| compound | space group | case | theory | remark | result |
|---|---|---|---|---|---|
| Ba<sub>3</sub>Fe<sub>2</sub>SnO<sub>9</sub> | P-3m1 | - | DFT (PBEsol) | - | largest spin moment on one atom 3.073 μB |
| Nb<sub>2</sub>V<sub>4</sub>W<sub>3</sub> | P-3m1 | - | DFT (r2SCAN) | metallic, and in good metals electrons carry most of the heat | bulk over shear modulus 5.64; longitudinal sound speed 4.94 km/s; transverse sound speed 1.87 km/s; mean sound speed 2.12 km/s; Debye temperature 256 K; minimum lattice thermal conductivity 0.79 W/(m K) |
| Ti<sub>2</sub>CuSb<sub>3</sub> | P-4m2 | - | DFT (r2SCAN) | - | mean Bader basin volume (Ti) 11.4 Å³; mean Bader basin volume (Cu) 15.4 Å³; mean Bader basin volume (Sb) 26.7 Å³ |
| TiVN | P2<sub>1</sub>/c | - | DFT (r2SCAN) | - | quadrupole coupling size (V) 3.42 MHz; highest NQR line (V) 0.719 MHz; field gradient Vzz (N) -0.42 ×10²¹ V/m²; field gradient's asymmetry (N) 0.76; quadrupole coupling size (N) 0.209 MHz; highest NQR line (N) 0.196 MHz |
| Ba<sub>4</sub>AsP<sub>2</sub> | I-42d | - | r²SCAN+rVV10 | - | volume 33.5 Å³/atom |
| Cd<sub>4</sub>Te<sub>3</sub>Se | R3m | Te-on-Cd antisite defect, site 3a: 0 0 0.74 | hybrid DFT (HSE06) | further charges may be stable | transition level above valence band (+2/+1) 0.15 eV; transition level below conduction band (+2/+1) 1.04 eV; transition level above valence band (+1/0) 0.42 eV; transition level below conduction band (+1/0) 0.77 eV; transition level above valence band (0/-2) 1.15 eV; transition level below conduction band (0/-2) 0.04 eV |
| Cu2Al2Te3Se | C2 | electrons | r²SCAN+SOC | - | Seebeck coefficient at 600 K (doping 1e+18 per cm³) -400 μV/K; Seebeck coefficient at 600 K (doping 1e+19 per cm³) -222 μV/K; Seebeck coefficient at 600 K (doping 1e+20 per cm³) -137 μV/K; Seebeck coefficient at 600 K (doping 1e+21 per cm³) -80 μV/K |
| Sr3Ni2Sn3 | C2/m | - | DFT (r2SCAN) | - | plasma frequency 2.98 eV; rms Fermi velocity 4.10 ×10⁵ m/s; resistivity times mean free path 25.2 ×10⁻¹⁶ Ω m²; lowest plasma frequency 2.06 eV; highest plasma frequency 3.86 eV; resistivity times mean free path along best axis 16.5 ×10⁻¹⁶ Ω m² |
| silver indium sulfide | Pmn2<sub>1</sub> | (100) facet, 6.2 Å thick film | PBEsol+D3(BJ) | doubtful: it includes the strain energy of another functional's geometry | surface energy 0.60 J/m2 |
| Cu<sub>5</sub>O<sub>2</sub>(PO<sub>4</sub>)<sub>2</sub> | P-1 | - | r²SCAN+U | - | bulk modulus 79 GPa |
| ZnSe (110) [F-43m] on AgGaSe<sub>2</sub> (101) [I-42d] | - | - | r²SCAN+rVV10 | - | work of separation 0.562 J/m²; shortest distance across 2.45 Å; interface dipole 0.0604 eV |
| TaRuAu | I4mm | - | PBEsol+DMFT | - | computed band gap 0.00 eV |
| Ta<sub>2</sub>WMo<sub>2</sub>Si<sub>3</sub> | C2/c | Pb incorporated on the Ta sublattice, 1 out of 8 | MACE-MPA-0 (machine-learned potential) | - | substitution energy 4.15 eV |
| Ta<sub>5</sub>Mo<sub>4</sub> | P-3m1 | - | DFT (r2SCAN) | - | electrons per atom (filled shells, Ta 5d) 3.9; band centre from the Fermi level (filled shells, Ta 5d) -2.01 eV; electrons per atom (filled shells, Mo 4d) 5.3; band centre from the Fermi level (filled shells, Mo 4d) -1.98 eV |
| LaPt<sub>4</sub>Sn<sub>12</sub> | Im-3 | - | DFT (r2SCAN) | - | computed band gap with spin-orbit coupling 0.00 eV |
| Th3Ge2 | P4/mbm | (221) surface | DFT (r2SCAN) | - | surface energy 1.37 J/m2 |